Simulation summary

Formula; Space group; System; Theory; Remark; Result
Sm3TaO7; C2221; -; r2SCAN; signs depend on the cell's orientation; "r41^el 0.04 pm/V; r63^el 0.03 pm/V; r52^el 0.04 pm/V"
WMoSi3C5; R3m, No. 160; -; PET-OMat-S (machine-learned potential); -; lowest Γ-point phonon frequency excluding acoustic modes (imaginary reported as negative) 57.71 cm-1
Cu3AsS4; Pmn21, No. 31; Zn-for-As substitution, 1 in 4; LDA; doubtful: it includes the strain energy of another functional's geometry; substitutional energy -0.95 eV
TaFeRu2; Fm-3m, No. 225; -; r2SCAN; -; "modulus of elasticity in shear 122 GPa; tensile modulus 315 GPa; ν 0.29; density 12.5 g/cm^3; hydrostatic bulk modulus 254 GPa; universal elastic anisotropy index 0.00"
TaPd; P4/mmm, No. 123; -; HSE06; -; lowest Γ-point phonon frequency excluding acoustic modes (imaginary reported as negative) 124.7 cm-1
Ti10Ge3As3; P-62m, No. 189; -; r2SCAN; -; "interband ε_2 at 3 eV 11; interband ε_2 at 5 eV 11"
Pd2Pt5P2; P-1, No. 2; -; r2SCAN; -; "CIELAB lightness L* 80; CIELAB a* 0.00; yellowness (b*) 4; C* (CIELAB color) 4"
BaCa3TiAs4; P-43n, No. 218; -; r2SCAN; -; "modulus of elasticity in shear 24 GPa; tensile modulus 62 GPa"
SrCu(TeO3)2; C2/c, No. 15; -; r2SCAN; -; E_form -1.51 eV per atom
BaB2Se6; Cmce, No. 64; B monovacancy, in the growth that favours it most; r²SCAN with HSE06 band edges; further charges may be stable; "formation energy at the VBM for charge state +3 1.67 eV; formation energy at the VBM for charge state +1 1.08 eV; formation energy at the VBM for charge state 0 1.61 eV; formation energy at the VBM for charge state -1 2.40 eV"
K4P3; Cmcm; holes; HSE06+SOC; -; "S (600 K, doping 1e+18 cm⁻³) 0 uV/K; S (600 K, doping 1e+19 cm⁻³) 0 uV/K; S (600 K, doping 1e+21 cm⁻³) -5 uV/K"
Ag4SF3; P2/c; -; r2SCAN; -; "4d orbital population per Ag atom (occupied states) 9.8; centroid of the occupied Ag 4d PDOS (E_F = 0) -2.79 eV; 3p orbital population per S atom (occupied states) 4.7; centroid of the occupied S 3p PDOS (E_F = 0) -3.43 eV; 2p orbital population per F atom (occupied states) 5.7; centroid of the occupied F 2p PDOS (E_F = 0) -4.40 eV"